crystal	space group	method	birefringence n_∥ − n_⊥ relative to the optic axis
B12AsP	R3m	PBEsol	0.021